Calculated properties

r²SCAN+rVV10 shifted to the HSE06 gap gives As2CsKMg2 (P4mm) a theoretical onset above band gap of 0.14 eV, an onset of direct absorption at 10 per μm of 2.90 eV, a direct absorption at 589 nm of 2.1 per μm and an efficiency of an ideal solar cell 0.5 μm thick by direct absorption of 21.1 %.

r²SCAN+rVV10 shifted to the HSE06 gap predicts that CeCsS5Sc (Cmcm) has a theoretical onset above band gap of 0.19 eV, an onset of direct absorption at 10 per μm of 2.43 eV, a direct absorption at 589 nm of 2.3 per μm and an efficiency of an ideal solar cell 0.5 μm thick by direct absorption of 21.5 %.

r²SCAN+rVV10 shifted to the HSE06 gap gives AcIn2LaSe4 (P2/m) a theoretical onset above band gap of 0.80 eV, an onset of direct absorption at 10 per μm of 3.00 eV, a direct absorption at 589 nm of 0.37 per μm and an efficiency of an ideal solar cell 0.5 μm thick by direct absorption of 11.2 %.

r²SCAN shifted to the HSE06 gap gives Mn2ScS4 (P41) a theoretical onset above band gap of 0.06 eV, an onset of direct absorption at 10 per μm of 1.81 eV, a direct absorption at 589 nm of 12 per μm and an efficiency of an ideal solar cell 0.5 μm thick by direct absorption of 28.9 %.